DFT results

DFT-r2SCAN predicts that Ga4CO4 (Cmc21) has a rms displacement along one axis at 0 K (Ga) of 0.037 Å, a rms displacement along one axis at 0 K (C) of 0.050 Å and a rms displacement along one axis at 0 K (O) of 0.057 Å.
DFT-r2SCAN gives huntite-type YGa3(BO3)4 a rms displacement along one axis at 0 K (Y) of 0.038 Å, a rms displacement along one axis at 0 K (Ga) of 0.036 Å, a rms displacement along one axis at 0 K (B) of 0.050 Å and a rms displacement along one axis at 0 K (O) of 0.055 Å.
DFT-r2SCAN predicts that InMo3Se3 (P6_3/m) has a rms displacement along one axis at 0 K (In) of 0.067 Å, a rms displacement along one axis at 0 K (Mo) of 0.033 Å and a rms displacement along one axis at 0 K (Se) of 0.043 Å.
DFT-r2SCAN gives ordered Mg0.5Hg0.5S (P3m1) a rms displacement along one axis at 0 K (Mg) of 0.061 Å, a rms displacement along one axis at 0 K (Hg) of 0.047 Å and a rms displacement along one axis at 0 K (S) of 0.055 Å.
DFT-r2SCAN predicts that YAu2Si2 (I4/mmm) has a rms displacement along one axis at 0 K (Y) of 0.042 Å, a rms displacement along one axis at 0 K (Au) of 0.037 Å and a rms displacement along one axis at 0 K (Si) of 0.050 Å.
DFT-r2SCAN gives Li3Y(BO3)2 (P2_1/c) a rms displacement along one axis at 0 K (Li) of 0.081 Å, a rms displacement along one axis at 0 K (Y) of 0.036 Å, a rms displacement along one axis at 0 K (B) of 0.053 Å and a rms displacement along one axis at 0 K (O) of 0.058 Å.
DFT-r2SCAN gives Am2Ge2O7 (Fd-3m) a rms displacement along one axis at 0 K (Am) of 0.028 Å, a rms displacement along one axis at 0 K (Ge) of 0.033 Å and a rms displacement along one axis at 0 K (O) of 0.052 Å.
DFT-r2SCAN predicts that ScNbNi2Sn2 (R3m) has a rms displacement along one axis at 0 K (Sc) of 0.043 Å, a rms displacement along one axis at 0 K (Nb) of 0.034 Å, a rms displacement along one axis at 0 K (Ni) of 0.039 Å and a rms displacement along one axis at 0 K (Sn) of 0.033 Å.
r2SCAN+rVV10 predicts that Mg2Ga2Se4S (P-3m1) has a rms displacement along one axis at 0 K (Mg) of 0.061 Å, a rms displacement along one axis at 0 K (Ga) of 0.044 Å, a rms displacement along one axis at 0 K (Se) of 0.044 Å and a rms displacement along one axis at 0 K (S) of 0.054 Å.
DFT-r2SCAN gives HoPS4 (I4_1/acd) a rms displacement along one axis at 0 K (Ho) of 0.037 Å, a rms displacement along one axis at 0 K (P) of 0.046 Å and a rms displacement along one axis at 0 K (S) of 0.055 Å.
DFT-r2SCAN gives Ni2FeSe4 (C2/m) a rms displacement along one axis at 0 K (Ni) of 0.044 Å, a rms displacement along one axis at 0 K (Fe) of 0.051 Å and a rms displacement along one axis at 0 K (Se) of 0.042 Å.
DFT-r2SCAN predicts that CaSnRuO6 (P-31c) has a rms displacement along one axis at 0 K (Ca) of 0.050 Å, a rms displacement along one axis at 0 K (Sn) of 0.035 Å, a rms displacement along one axis at 0 K (Ru) of 0.034 Å and a rms displacement along one axis at 0 K (O) of 0.058 Å.